Calculated properties

We ran DFT (r2SCAN) on WRh3Ir2 (No. 59) and found that its E_form is -0.2 eV atom⁻¹.
When the MgBi2O6 (001) surface (No. 136) (film thickness 9.8 Å) is calculated with DFT (r2SCAN), the surface energy γ is 1.7 J m⁻².
When TlAmS2 (No. 166) is calculated with r2SCAN+rVV10, the average atomic basin volume of thallium from Bader analysis is 30.1 Å³, the average atomic basin volume of americium from Bader analysis is 20.2 Å³ and the average atomic basin volume of sulfur from Bader analysis is 28.2 Å³.
When Ba0.5Ca0.5ZrO3/SrHf0.5Ti0.5O3 on SrHf0.5Ti0.5O3(001) is calculated with a dielectric-dependent hybrid + spin-orbit coupling (remark: this method failed a lab check: barrier for electrons), the conduction band offset (SrHf0.5Ti0.5O3 relative to Ba0.5Ca0.5ZrO3) is -0.468 eV.